When costibite cobalt antimony sulfide in No. 31 is calculated with DFT-r2SCAN, the density is 6.92 g/cm^3, the E<sub>hull</sub> (compound itself excluded from the hull) is 10 meV atom⁻¹ and the cohesive energy E<sub>c</sub> is 3.77 eV/atom. Experimentally, it has a density of 6.89 g/cm³ (costibite, calculated from cell, X-ray). When ilmenite-type VCuO<sub>3</sub> in No. 148 is calculated with DFT-r2SCAN, the density is 5.47 g/cm^3, the E<sub>hull</sub> (compound itself excluded from the hull) is -7 meV atom⁻¹ and the cohesive energy E<sub>c</sub> is 5.33 eV/atom. We ran DFT-HSE06 on Sn8IF31 in P4mm and found that its theoretical band gap is 2.3 eV. We ran PBEsol+DMFT at 600 K, paramagnetic on Mg2MnO3 in I4/mmm (double counting: following, kelvin: 600) and found that its DMFT band gap in the paramagnetic phase is 3.5 eV, its largest persistent on-site moment along one axis in the paramagnetic DMFT solution is 4.8 μ_B and its largest DMFT instantaneous on-site magnetic moment (z component) is 4.84 μ_B. We ran rev-vdW-DF2 on tetragonal VBiPb<sub>2</sub>O<sub>6</sub> in No. 123 (P = 6 GPa) (remark: not the ground state; doubtful) and found that its density of states at the Fermi level is 0.174 states/eV per atom. We ran DFT-r2SCAN on hexagonal MnLu<sub>6</sub>Te<sub>2</sub> in No. 189 and found that its density is 9.91 g/cm^3, its E<sub>hull</sub> (compound itself excluded from the hull) is -7 meV atom⁻¹, its cohesive energy E<sub>c</sub> is 4.38 eV/atom and its N(E<sub>F</sub>) is 0.57 per eV per atom. We ran DFT-HSE06 on InGa3Se4 in R3m and found that its theoretical band gap is 1.6 eV. We ran LAK on BaAgSF in P4/nmm and found that its volume per atom is 22 A^3/atom. We ran DFT-r2SCAN on orthorhombic Sn<sub>2</sub>Al<sub>2</sub>Ra<sub>3</sub> in No. 71 and found that its density is 5.96 g/cm^3, its E<sub>hull</sub> (compound itself excluded from the hull) is -15 meV atom⁻¹, its cohesive energy E<sub>c</sub> is 3.10 eV/atom and its N(E<sub>F</sub>) is 0.32 per eV per atom. We ran DFT-r2SCAN on tetragonal GaBe<sub>2</sub>Ni<sub>3</sub> in No. 123 and found that its volume per atom is 10 A^3/atom. We ran r2SCAN+rVV10 on monoclinic SnHg<sub>2</sub>Cl<sub>6</sub> in No. 12 and found that its net magnetization is 0.0 μB/atom. We ran DFT-r2SCAN on rhombohedral RuMgLaBaO<sub>6</sub> in No. 146 and found that its density is 6.52 g/cm^3, its E<sub>hull</sub> (compound itself excluded from the hull) is 15 meV atom⁻¹ and its cohesive energy E<sub>c</sub> is 5.75 eV/atom. When AlBP2 in P-4m2 (-1.5% biaxial strain in the (110) plane) is calculated with DFT (LDA), the min. optical phonon freq. at Γ (imag. as negative) is 183.5 1/cm. We ran rev-vdW-DF2 on rock-salt HfC in Fm-3m and found that its volume per atom is 12 A^3/atom. When trigonal In<sub>2</sub>YLaO<sub>6</sub> in No. 156 is calculated with LAK, the theoretical E<sub>g</sub>^dir is 2.092 eV. When SrPtAs2 in Cmcm is calculated with r2SCAN+rVV10, the density is 7.79 g/cm^3, the E<sub>hull</sub> (compound itself excluded from the hull) is 103 meV atom⁻¹, the cohesive energy E<sub>c</sub> is 4.42 eV/atom and the N(E<sub>F</sub>) is 0.03 per eV per atom. When M-type lutetium tantalate in No. 15 is calculated with DFT-HSE06, the theoretical lowest direct bandgap is 5.89 eV. When triclinic PdSe<sub>2</sub>Br<sub>6</sub> in No. 2 is calculated with HSEsol, the enthalpy of formation is -0.3 eV/atom. When tetragonal ordered W<sub>0.5</sub>Mo<sub>0.5</sub>Si<sub>2</sub> in No. 123 is calculated with PET-OMAD-S (machine-learned potential) (remark: without LO-TO splitting), the highest phonon wavenumber at q = 0 (without LO–TO splitting) is 421 1/cm. When Hf2Ti2CN in I-4m2 (1 + 1 superlattice) is calculated with DFT-r2SCAN (remark: doubtful: it includes the strain energy of another functional's geometry), the enthalpy of formation is -1.1 eV/atom. When wolframite indium tantalate in No. 13 is calculated with DFT (LDA), the directionally averaged hole effective mass (harmonic mean) is 1.891 m₀. We ran DFT-PBEsol on trigonal Al<sub>2</sub>GaP<sub>2</sub>Sb in No. 156 (+2% [0001] uniaxial strain) and found that its min. optical phonon freq. at Γ (imag. as negative) is 59.02 1/cm. When tetragonal AgPd<sub>2</sub>H<sub>2</sub> in No. 139 (element: H) is calculated with PET-OMAD, harmonic (on a structure that the potential relaxed and DFT didn't), the wavenumber of the lowest-lying q = 0 optical phonon computed with an ML potential (negative for an unstable mode) is 88 1/cm, the highest zone-centre mode wavenumber from an ML force field neglecting LO/TO splitting is 553 1/cm, the lowest vibrational wavenumber among modes that double the unit cell (machine-learned force field, negative when imaginary) is 48 1/cm, the wavenumber of the largest imaginary mode from a machine-learned force field (written as negative, 0 if absent) is 0 1/cm, the maximum phonon frequency (machine-learning potential) is 737 1/cm and the mean phonon frequency ⟨ω⟩ (MLIP) is 279 1/cm. We ran AM05 on trigonal Sn<sub>3</sub>Ag in No. 164 (fixed AgIn<sub>3</sub> cell) (remark: doubtful) and found that its average v<sub>F</sub> is 9.635 10⁵ m/s.